tetragonal Cs2AgF4 by r2SCAN → interband ε2 (0.5 eV) 2.9, interband ε2 (0.75 eV) 2.7, interband ε2 (1 eV) 1.6, interband ε2 (1.25 eV) 0.63, interband ε2 (1.5 eV) 0.46, interband ε2 (2 eV) 0.03